Computed values

CsAuS (space group Cmcm) by DFT (PBEsol) => volume 33 Å^3/atom